{"compound": "MoMnNi2P4", "space_group": "#25", "method": "r2SCAN", "d ln M/d ln V": 3.28, "bulk modulus −V(∂P/∂V) [GPa]": 163}
{"compound": "Y6CuBi2", "space_group": "#189", "method": "r2SCAN+rVV10", "d ln M/d ln V": 0.48, "bulk modulus −V(∂P/∂V) [GPa]": 60.2}
{"compound": "GdPtBi", "space_group": "#216", "method": "r2SCAN+rVV10", "d ln M/d ln V": 0.03, "bulk modulus −V(∂P/∂V) [GPa]": 99.0}
{"compound": "CaY8", "space_group": "#139", "method": "r2SCAN", "d ln M/d ln V": 1.04, "bulk modulus −V(∂P/∂V) [GPa]": 35.4}
{"compound": "YMnRhSi2", "space_group": "#119", "method": "r2SCAN", "d ln M/d ln V": 0.86, "bulk modulus −V(∂P/∂V) [GPa]": 135}
{"compound": "Mn2FeCo", "space_group": "F-43m", "method": "r2SCAN", "d ln M/d ln V": 0.69, "bulk modulus −V(∂P/∂V) [GPa]": 122}
{"compound": "Ba2Sr3Mg3", "space_group": "Immm", "method": "r2SCAN", "d ln M/d ln V": 0.34, "bulk modulus −V(∂P/∂V) [GPa]": 14.4}
{"compound": "NbCo4Al5", "space_group": "#123", "method": "r2SCAN", "d ln M/d ln V": 3.80, "bulk modulus −V(∂P/∂V) [GPa]": 171}
{"compound": "BaSrRhO3", "space_group": "#12", "method": "r2SCAN", "d ln M/d ln V": 0.16, "bulk modulus −V(∂P/∂V) [GPa]": 104}
{"compound": "MgTiZn2", "space_group": "P4/mmm", "method": "r2SCAN", "d ln M/d ln V": 0.61, "bulk modulus −V(∂P/∂V) [GPa]": 82.7}
{"compound": "ScCoNiAl", "space_group": "F-43m", "method": "r2SCAN", "d ln M/d ln V": 1.48, "bulk modulus −V(∂P/∂V) [GPa]": 132}
{"compound": "La5Mg3", "space_group": "#123", "method": "r2SCAN", "d ln M/d ln V": 1.16, "bulk modulus −V(∂P/∂V) [GPa]": 30.1}